Calculated properties

We ran DFT (r2SCAN) on Ga2PdMgBa (Imm2) and found that its size of the Mg NMR quadrupolar coupling C_Q is 4.57 MHz, its frequency of the uppermost Mg NQR line is 1.36 MHz, its electric field gradient V_zz at Pd is 10.9 ×10²¹ V/m², its quadrupole asymmetry parameter for palladium is 0.08, its size of the Pd NMR quadrupolar coupling C_Q is 175 MHz and its frequency of the uppermost Pd NQR line is 52.3 MHz.
When CoNiO3 (P-1) is calculated with r2SCAN+U, the size of the Co NMR quadrupolar coupling C_Q is 153 MHz and the frequency of the uppermost Co NQR line is 32.8 MHz.
When SrMg2Cu2Sn2 (R-3m) is calculated with DFT (r2SCAN), the size of the Mg NMR quadrupolar coupling C_Q is 2.76 MHz, the frequency of the uppermost Mg NQR line is 0.827 MHz, the electric field gradient V_zz at Cu is 3.46 ×10²¹ V/m², the quadrupole asymmetry parameter for copper is 0.00, the size of the Cu NMR quadrupolar coupling C_Q is 18.4 MHz and the frequency of the uppermost Cu NQR line is 9.19 MHz.
When Ti4MnNiZnMgO12 (P1) is calculated with r2SCAN+U, the size of the Zn NMR quadrupolar coupling C_Q is 6.20 MHz, the frequency of the uppermost Zn NQR line is 1.78 MHz, the electric field gradient V_zz at Ni is 0.41 ×10²¹ V/m², the quadrupole asymmetry parameter for nickel is 0.10, the size of the Ni NMR quadrupolar coupling C_Q is 1.59 MHz and the frequency of the uppermost Ni NQR line is 0.795 MHz.
We ran DFT (r2SCAN) on Cr2KCs3O8 (P-3m1) and found that its size of the Cr NMR quadrupolar coupling C_Q is 3.73 MHz and its frequency of the uppermost Cr NQR line is 1.86 MHz.
We ran r2SCAN+rVV10 on TeSeO (P21/m) and found that its size of the O NMR quadrupolar coupling C_Q is 6.87 MHz and its frequency of the uppermost O NQR line is 1.99 MHz.
When Zr2NbGe6 (C222) is calculated with DFT (r2SCAN), the size of the Nb NMR quadrupolar coupling C_Q is 25.5 MHz and the frequency of the uppermost Nb NQR line is 4.25 MHz.
We ran r2SCAN+U on V4Cs2O9 (I-42d) and found that its size of the V NMR quadrupolar coupling C_Q is 9.11 MHz and its frequency of the uppermost V NQR line is 1.95 MHz.
We ran r2SCAN+rVV10 on CaLa2Te2 (P4/mbm) and found that its size of the La NMR quadrupolar coupling C_Q is 30.7 MHz, its frequency of the uppermost La NQR line is 5.98 MHz, its electric field gradient V_zz at Te is 8.25 ×10²¹ V/m² and its quadrupole asymmetry parameter for tellurium is 0.02.
When TiCoC (P-62m) is calculated with DFT (r2SCAN), the size of the Co NMR quadrupolar coupling C_Q is 5.66 MHz and the frequency of the uppermost Co NQR line is 1.16 MHz.
When ThH2I2 (R-3m) is calculated with r2SCAN+rVV10, the size of the H NMR quadrupolar coupling C_Q is 0.033 MHz, the frequency of the uppermost H NQR line is 0.025 MHz, the electric field gradient V_zz at I is 8.11 ×10²¹ V/m², the quadrupole asymmetry parameter for iodine is 0.00, the size of the I NMR quadrupolar coupling C_Q is 135 MHz and the frequency of the uppermost I NQR line is 40.5 MHz.
We ran r2SCAN+rVV10 on In2As (P-3m1) and found that its size of the As NMR quadrupolar coupling C_Q is 25.2 MHz and its frequency of the uppermost As NQR line is 12.6 MHz.
When Ga2Rh5Ti (I4/mmm) is calculated with DFT (r2SCAN), the size of the Ga NMR quadrupolar coupling C_Q is 12.9 MHz and the frequency of the uppermost Ga NQR line is 6.43 MHz.
We ran r2SCAN+U on PdNi3Mg3O8 (R-3m) and found that its size of the Ni NMR quadrupolar coupling C_Q is 2.39 MHz and its frequency of the uppermost Ni NQR line is 1.20 MHz.
We ran DFT (r2SCAN) on CsHgAlF6 (Imma) and found that its size of the Al NMR quadrupolar coupling C_Q is 6.45 MHz and its frequency of the uppermost Al NQR line is 1.94 MHz.
When NiScSi (Pnma) is calculated with DFT (r2SCAN), the size of the Ni NMR quadrupolar coupling C_Q is 9.12 MHz, the frequency of the uppermost Ni NQR line is 5.04 MHz, the electric field gradient V_zz at Si is 2.12 ×10²¹ V/m² and the quadrupole asymmetry parameter for silicon is 0.52.
We ran DFT (r2SCAN) on AlRu3La2 (P63/mmc) and found that its size of the Ru NMR quadrupolar coupling C_Q is 74.0 MHz, its frequency of the uppermost Ru NQR line is 20.9 MHz, its electric field gradient V_zz at Al is -2.20 ×10²¹ V/m², its quadrupole asymmetry parameter for aluminum is 0.00, its size of the Al NMR quadrupolar coupling C_Q is 7.81 MHz and its frequency of the uppermost Al NQR line is 2.34 MHz.
When Cr2V6Ti (C2/m) is calculated with DFT (r2SCAN), the size of the Cr NMR quadrupolar coupling C_Q is 3.30 MHz and the frequency of the uppermost Cr NQR line is 1.89 MHz.
When MgCuAl3 (P21/m) is calculated with DFT (r2SCAN), the size of the Cu NMR quadrupolar coupling C_Q is 8.86 MHz and the frequency of the uppermost Cu NQR line is 5.10 MHz.
We ran DFT (r2SCAN) on Na2C3O2 (C2/c) and found that its size of the O NMR quadrupolar coupling C_Q is 8.11 MHz and its frequency of the uppermost O NQR line is 2.30 MHz.
When Mg2BrCl3 (R-3m) is calculated with r2SCAN+rVV10, the size of the Cl NMR quadrupolar coupling C_Q is 5.17 MHz and the frequency of the uppermost Cl NQR line is 2.64 MHz.
When NiZnMg2O4 (P2/m) is calculated with r2SCAN+U, the size of the Ni NMR quadrupolar coupling C_Q is 0.284 MHz and the frequency of the uppermost Ni NQR line is 0.149 MHz.
We ran r2SCAN+U+rVV10 on VTiRbBr6 (C2/c) and found that its size of the Ti NMR quadrupolar coupling C_Q is 51.9 MHz, its frequency of the uppermost Ti NQR line is 11.1 MHz, its electric field gradient V_zz at V is 0.34 ×10²¹ V/m², its quadrupole asymmetry parameter for vanadium is 0.00, its size of the V NMR quadrupolar coupling C_Q is 0.432 MHz and its frequency of the uppermost V NQR line is 0.093 MHz.
We ran DFT (r2SCAN) on GaRuCo2Sc4 (R-3m) and found that its size of the Ru NMR quadrupolar coupling C_Q is 35.4 MHz, its frequency of the uppermost Ru NQR line is 10.5 MHz, its electric field gradient V_zz at Ga is 1.02 ×10²¹ V/m², its quadrupole asymmetry parameter for gallium is 0.77, its size of the Ga NMR quadrupolar coupling C_Q is 4.21 MHz and its frequency of the uppermost Ga NQR line is 2.30 MHz.
We ran DFT (r2SCAN) on MgBiLiF6 (P-31c) and found that its size of the Bi NMR quadrupolar coupling C_Q is 66.1 MHz, its frequency of the uppermost Bi NQR line is 11.0 MHz, its electric field gradient V_zz at Mg is 0.186 ×10²¹ V/m², its quadrupole asymmetry parameter for magnesium is 0.00, its size of the Mg NMR quadrupolar coupling C_Q is 0.893 MHz and its frequency of the uppermost Mg NQR line is 0.268 MHz.
When Li2SrZrCl8 (P-1) is calculated with r2SCAN+rVV10, the size of the Sr NMR quadrupolar coupling C_Q is 47.5 MHz, the frequency of the uppermost Sr NQR line is 7.42 MHz, the electric field gradient V_zz at Zr is 7.07 ×10²¹ V/m², the quadrupole asymmetry parameter for zirconium is 0.42, the size of the Zr NMR quadrupolar coupling C_Q is 30.1 MHz and the frequency of the uppermost Zr NQR line is 8.74 MHz.
When BaAu2Zn (Pnma) is calculated with DFT (r2SCAN), the size of the Zn NMR quadrupolar coupling C_Q is 20.4 MHz and the frequency of the uppermost Zn NQR line is 6.09 MHz.
We ran DFT (r2SCAN) on SnTiScC (P63mc) and found that its size of the Ti NMR quadrupolar coupling C_Q is 9.59 MHz, its frequency of the uppermost Ti NQR line is 2.06 MHz, its electric field gradient V_zz at Sn is -33.1 ×10²¹ V/m², its quadrupole asymmetry parameter for tin is 0.00, its electric field gradient V_zz at C is 0.29 ×10²¹ V/m² and its quadrupole asymmetry parameter for carbon is 0.00.
When MgBa2B2S6 (R-3m) is calculated with DFT (r2SCAN), the size of the Mg NMR quadrupolar coupling C_Q is 0.104 MHz, the frequency of the uppermost Mg NQR line is 0.031 MHz, the electric field gradient V_zz at B is 2.48 ×10²¹ V/m², the quadrupole asymmetry parameter for boron is 0.00, the size of the B NMR quadrupolar coupling C_Q is 2.43 MHz and the frequency of the uppermost B NQR line is 1.22 MHz.
When AlGaIn2S6 (C2/c) is calculated with DFT (r2SCAN), the size of the Ga NMR quadrupolar coupling C_Q is 10.9 MHz, the frequency of the uppermost Ga NQR line is 5.50 MHz, the electric field gradient V_zz at Al is -0.68 ×10²¹ V/m², the quadrupole asymmetry parameter for aluminum is 0.33, the size of the Al NMR quadrupolar coupling C_Q is 2.42 MHz and the frequency of the uppermost Al NQR line is 0.712 MHz.
We ran r2SCAN+rVV10 on Th2ScRb3Te6 (C2/m) and found that its size of the Th NMR quadrupolar coupling C_Q is 108 MHz and its frequency of the uppermost Th NQR line is 32.2 MHz.
When ZnRu5Nb2B2 (P4/mbm) is calculated with DFT (r2SCAN), the size of the Zn NMR quadrupolar coupling C_Q is 1.29 MHz, the frequency of the uppermost Zn NQR line is 0.386 MHz, the electric field gradient V_zz at B is 0.28 ×10²¹ V/m², the quadrupole asymmetry parameter for boron is 0.14, the size of the B NMR quadrupolar coupling C_Q is 0.277 MHz and the frequency of the uppermost B NQR line is 0.139 MHz.